DFT results

Ga2MgPt3 (space group No. 191); r2SCAN; small-sphere absorption in water over the 400–700 nm range 18 μm²/μm³; small-sphere absorption in water over the 700–1350 nm range 4.3 μm²/μm³
NbRb6Se6TaTe2 (space group No. 8); sX-LDA; calculated E_gap 2.1 eV
TiVMn2S8 (space group P-1); r2SCAN+rVV10; unit cell dimension a 6.569 Å; lattice parameter b 6.569 Å; lattice constant c 6.718 Å; theoretical density 3.505 g/cm^3; nearest-neighbor distance averaged over all atoms 2.355 Å
B4MgV (space group No. 191); r2SCAN; V 3d orbital occupancy per atom 3.8; mean energy of the filled vanadium 3d states measured from the Fermi level -2.90 eV; B 2p orbital occupancy per atom 2.8; mean energy of the filled boron 2p states measured from the Fermi level -4.99 eV
Al3FeO8Sr2 (space group No. 4), at a temperature of 300 K; r2SCAN+U; κ_L 2.2 W/(m·K); lattice thermal conductivity κ_pure of isotopically pure material 2.2 W/(m·K); polycrystalline lattice thermal conductivity (100 nm grain size) 1.7 W/(m·K); lattice thermal diffusivity 1.0 mm²/s; volumetric specific heat at constant volume 2.13 MJ/(m³ K); heat-capacity-weighted phonon–phonon linewidth in per cent of frequency 2.5
ZnPtAsO6 (space group P-31c); r2SCAN; modulus of the arsenic nuclear quadrupole coupling e²Qq/h 24.8 MHz; highest nuclear quadrupole resonance frequency of arsenic 12.4 MHz; electric field gradient V_zz at O -12.0 ×10²¹ V/m²; O quadrupolar asymmetry parameter η_Q 0.40; modulus of the oxygen nuclear quadrupole coupling e²Qq/h 7.40 MHz; highest nuclear quadrupole resonance frequency of oxygen 2.16 MHz
In2O9Sc4 (space group No. 165), Va_{In} defect, Δμ at the growth limit of lowest defect ΔH_f; r2SCAN with HSE06 band edges; defect formation energy at the valence band maximum (q = +2) 3.52 eV; defect formation energy at the valence band maximum (q = +1) 4.61 eV; defect formation energy at the valence band maximum (q = 0) 5.83 eV; defect formation energy at the valence band maximum (q = -2) 8.35 eV; defect formation energy at the valence band maximum (q = -3) 10.18 eV
Al13Fe3 (space group No. 161); r2SCAN; λ at the reflectance dip 530 nm; reflectivity at the bottom of the spectral dip 53 %